rev-vdW-DF2 run on hexagonal SnO (space group P6₃mc, hexagonal) finished: unit cell volume (8 atoms) = 155.2 Å³
MACE-MPA-0 (machine-learned potential) run on HfNb5C3N3 (space group P3m1) finished: unit-cell volume (Z = 1) = 135.5 Å³, volume per atom = 11.29 Å³
PET-OMat-S (machine-learned potential) run on ZnTe (space group F-43m) finished: volume of the unit cell = 236.3 Å³, number of atoms in the cell = 8
r²SCAN run on monoclinic DyNaO₂ (space group C2/c, monoclinic) finished: cell volume = 433.3 Å³, number of atoms in the cell = 32
r²SCAN run on monoclinic Cu₃Ru₃Ti₄ (space group P2₁/m, monoclinic) finished: volume of the unit cell = 548.0 Å³, number of formula units Z = 4, volume per atom = 13.70 Å³
r²SCAN run on monoclinic RhAs₂ (space group P2₁/c, monoclinic) finished: volume of the unit cell = 209.6 Å³, number of formula units Z = 4
rev-vdW-DF2 run on pyrite-type NiS₂ (space group Pa3̄, cubic) finished: unit cell volume = 176.2 Å³, number of atoms in the cell = 12, volume per atom = 14.68 Å³
r²SCAN run on trigonal AlSi₄C₄N (space group P3m1, trigonal) finished: cell volume = 103.6 Å³, number of atoms in the cell = 10
TPSS run on trigonal Se (space group P3121) finished: volume of the conventional unit cell (3 atoms) = 83.66 Å³
r²SCAN+rVV10 run on rock-salt LaAs (space group Fm-3m) finished: conventional cell volume = 235.6 Å³, number of atoms in the cell = 8
PBEsol run on monoclinic AlB₃N₃As (space group Pm, monoclinic) finished: unit cell volume (Z = 1) = 79.92 Å³, volume per atom = 9.990 Å³
rVV10 run on RhNi (space group R-3m) finished: unit cell volume (hexagonal axes, 6 atoms) = 78.41 Å³, volume per atom = 13.07 Å³
r²SCAN run on tetragonal ZnCu₂O₂ (space group I4/mmm, tetragonal) finished: unit cell volume = 353.8 Å³, number of formula units Z = 4
PET-OMat-S (machine-learned potential) run on monoclinic Pd₂Ni₂Ir₄Ge₃Si₅ (space group Pm, monoclinic) finished: volume of the conventional unit cell = 234.4 Å³, number of atoms in the cell = 16
r²SCAN run on monoclinic TiZrN₂ (space group C2/m, monoclinic) finished: conventional cell volume (8 atoms) = 86.28 Å³
PBE run on B1 CsF finished: unit cell volume (Z = 4) = 226.7 Å³
PBEsol run on cubic MnNdO₃ (space group Pm3̄m, cubic) (remark: not the ground state) finished: cell volume V = 54.34 Å³, number of atoms in the cell = 5
r²SCAN+rVV10 run on trigonal TaGaCoS₅ (space group P3̄m1, trigonal) finished: unit cell volume (16 atoms) = 289.3 Å³
rigid-ion Morse (force field) run on cubic Zr₈CaBa₇O₂₄ (space group Pm3̄m, cubic) finished: unit cell volume = 587.2 Å³, number of formula units Z = 1
PBEsol run on tetragonal CoTa₄Ti₅ (space group P4/mmm, tetragonal) finished: conventional cell volume = 160.7 Å³, number of atoms in the cell = 10
PBEsol run on BePb4S5 (space group R-3m) finished: volume of the unit cell (hexagonal axes) = 681.2 Å³, number of formula units Z = 3
r²SCAN+rVV10 run on chalcopyrite SnBeAs₂ finished: cell volume = 352.0 Å³, number of formula units Z = 4
r²SCAN+rVV10 run on rhombohedral CoCuLa₂O₆ (space group R3̄, rhombohedral) finished: unit-cell volume (hexagonal axes) = 337.8 Å³, number of atoms in the cell = 30
r²SCAN+U run on monoclinic PtNi₂Na₃O₆ (space group C2/m, monoclinic) finished: cell volume V = 252.0 Å³, number of atoms in the cell = 24
r²SCAN run on Cu2VO5 (space group C2/c) finished: cell volume V = 741.8 Å³, number of formula units Z = 8, volume per atom = 11.59 Å³
r²SCAN run on trigonal Ga₂Ni (space group P3̄m1, trigonal) finished: unit cell volume (Z = 1) = 41.81 Å³
rVV10 run on monoclinic Tl₃TeI (space group C2/m, monoclinic) finished: unit cell volume = 778.5 Å³, number of formula units Z = 4
HSE06 run on MgCd3Zn2Te6 (space group Cm) finished: cell volume V = 788.4 Å³, number of formula units Z = 2
r²SCAN+rVV10 run on rhombohedral MnPt (space group R3̄m, rhombohedral) (remark: not the ground state; doubtful) finished: unit cell volume (hexagonal axes) = 155.4 Å³, number of formula units Z = 6
r²SCAN+rVV10 run on CdAl2Te3Se (space group P1) finished: unit-cell volume = 214.2 Å³, number of atoms in the cell = 7
r²SCAN run on cubic BiSm₃ (space group Pm3̄m, cubic) finished: unit cell volume = 119.4 Å³, number of formula units Z = 1
r²SCAN run on hexagonal RuTc₃ (space group P6₃/mmc, hexagonal) finished: unit-cell volume (8 atoms) = 112.1 Å³